Calculations on MnPd4PtP in P4/mmm with DFT (r2SCAN) yield a permittivity at 633 nm (ε1) of -1.5 and a permittivity at 633 nm (ε2) of 29.